DFT results

DFT (r2SCAN) gives Co1 Ir1 Ru1 (Imm2) a mean Bader basin volume (Co) of 9.9 Å³, a mean Bader basin volume (Ru) of 13.3 Å³ and a mean Bader basin volume (Ir) of 15.4 Å³.
DFT (r2SCAN) gives BaRh2GaAs (I4mm) a states at the Fermi level per eV per atom of its element (Ba 5d) of 0.16, a states at the Fermi level per eV per atom of its element (Rh 4d) of 0.27, a states at the Fermi level per eV per atom of its element (Ga 4s) of 0.058, a states at the Fermi level per eV per atom of its element (Ga 4p) of 0.13, a states at the Fermi level per eV per atom of its element (As 4s) of 0.014 and a states at the Fermi level per eV per atom of its element (As 4p) of 0.25.
DFT (r2SCAN) gives B12 Ca1 La1 (P4/mmm) a permittivity at 633 nm (ε1) of 6.0 and a permittivity at 633 nm (ε2) of 0.68.
r²SCAN+rVV10 predicts that Br8 Cd2 Cs3 Rb1 (P-3m1) has an electron density of states mass of 0.40 m_e, an effective density of conduction states at 300 K of 6.4e+18 per cm³, a distance to the next conduction band of 0.89 eV, a hole mass of 3.9 m_e, a hole density of states mass of 5.3 m_e and an effective density of valence states at 300 K of 3.1e+20 per cm³.
r²SCAN with HSE06 band edges predicts that a substitutional S impurity at the O site in Bi1 O4 Te1 (C2) (Wyckoff position 4c at (0.1, 0.3, 0.36)) (remark: further charges may be stable) has a transition level above valence band (+4/0) of 1.55 eV and a transition level below conduction band (+4/0) of 2.20 eV.
r²SCAN+rVV10 gives Ir1 Pd1 Se4 (P2/m) a bulk modulus of 71 GPa.
r²SCAN+SOC gives holes in Ba2La2O5 (Pnma) a Seebeck coefficient at 600 K (doping 1e+18 per cm³) of 754 μV/K, a Seebeck coefficient at 600 K (doping 1e+19 per cm³) of 556 μV/K, a Seebeck coefficient at 600 K (doping 1e+20 per cm³) of 359 μV/K and a Seebeck coefficient at 600 K (doping 1e+21 per cm³) of 164 μV/K.
r²SCAN+SOC gives F6 Fr1 Ru1 (R-3m) a magnetic anisotropy constant of -0.35 MJ/m³ and a magnetic anisotropy energy of -0.34 meV per magnetic atom.
HSE06+SOC gives conduction electrons in Cu2 O3 Si1 (Cmc21) a Seebeck coefficient at 900 K (doping 1e+18 per cm³) of -599 μV/K, a Seebeck coefficient at 900 K (doping 1e+19 per cm³) of -401 μV/K, a Seebeck coefficient at 900 K (doping 1e+20 per cm³) of -211 μV/K and a Seebeck coefficient at 900 K (doping 1e+21 per cm³) of -71 μV/K.
r²SCAN+rVV10 gives Gd1 I6 Ir1 (C2) a magnetisation of 0.27 T.
r²SCAN+rVV10 predicts that Ag1 Ba2 Pd3 Sb4 (P-4m2) has a mean Bader basin volume (Ba) of 26.0 Å³, a mean Bader basin volume (Pd) of 22.3 Å³, a mean Bader basin volume (Ag) of 21.1 Å³ and a mean Bader basin volume (Sb) of 26.7 Å³.
DFT (r2SCAN) predicts that Ag1 B1 Se2 (I-42d) has an energy of formation of -0.1 eV per atom.
DFT (r2SCAN) predicts that B1 Cr1 (Cmcm) has a net moment of 0.0 μB per atom.
DFT (r2SCAN) predicts that Ti2O2N (Immm) has a least plasma energy over polarisations of 0.75 eV, a ratio of the second-greatest to the greatest of the three principal plasma energies of 0.29, a share of sunlight that a flat surface absorbs of 66 %, a plasmonic quality −ε1/ε2 at 555 nm of 0.00 and a reflectance at 555 nm of 22 %.
r²SCAN+U+rVV10 predicts that Cr1 F5 (Pbcm) has a largest spin moment within a sphere of 0.84 μB and a best other order less best altermagnet of -0.6 meV per magnetic atom.
DFT (r2SCAN) predicts that Pt1 Sc2 Se1 (Cmcm) has a volume of 20 Å³ per atom.
DFT (r2SCAN) predicts that Ca3 Sc1 Zn4 (P4/mmm) has a resistivity times mean free path along worst axis of 26.3 ×10⁻¹⁶ Ω m².
r²SCAN+rVV10 gives AgSb4Se7 (P-3m1) a bulk modulus of 39 GPa.
r²SCAN+rVV10 gives Cl6 Ge1 Pb1 Tl2 (C2/m) a quadrupole coupling size (Ge) of 3.40 MHz and a highest NQR line (Ge) of 0.537 MHz.
DFT (r2SCAN) predicts that Ir1 Mn1 Ru1 Sn1 (F-43m) has an interband ε2 (3 eV) of 18 and an interband ε2 (5 eV) of 8.2.
r²SCAN+rVV10 gives Na1 O2 Y1 (R-3m) (remark: doubtful) a hole mass (harmonic mean over directions) of 2.785 m_e.
r²SCAN+rVV10 predicts that C6 F6 N4 O2 (P21/c) has a shear modulus of 7 GPa and a Young's modulus of 17 GPa.
r²SCAN+rVV10 shifted to the HSE06 gap gives NH4F (P-43m) an onset of direct absorption at 10 per μm of 9.47 eV, a direct absorption at 589 nm of 0.00 per μm and an efficiency of an ideal solar cell 0.5 μm thick by direct absorption of 0.0 %.
DFT (r2SCAN) gives an Al1 Mn1 Si1(111) slab (P4/nmm) a surface energy of 1.5 J/m².
GFN1-xTB (tight binding) gives wurtzite AlAs ([0001] axis strained uniaxially by -2.4%) an energy relative to the unstrained cell of 4.633 meV/atom and a uniaxial stress, positive in tension of -2.845 GPa.
DFT (r2SCAN) predicts that alpha-quartz-type GaAsO4 has a distance to the next valence band of 0.00 eV.
DFT (r2SCAN) gives a neutral Mn vacancy in MnRhAl2 (I4/mmm) a change of the net moment by a vacancy of 3.61 μB.
DFT (r2SCAN) predicts that a Ca1 In2 Pd1(010) slab (Cmcm) (terminated by Ca over 2 In) has a surface energy of 0.8 J/m².
r²SCAN+SOC predicts that Al1 F8 In1 Mg2 (C2/m) has a r2SCAN gap with the coupling of 3.92 eV.
DFT (r2SCAN) predicts that Ag3 F24 Sb4 (I-43d) has a net moment of 0.0 μB per atom.
DFT (r2SCAN) predicts that a Co2 Rh3 Ru3(11-20) slab (R-3m) (6.6 Å thick film) (remark: doubtful) has a work function of 4.4 eV.
r²SCAN+rVV10 gives Ge1 Te4 Y1 (Cmc21) a mean Bader charge (Y) of 1.76 e, a mean Bader charge (Ge) of 0.22 e and a mean Bader charge (Te) of -0.49 e.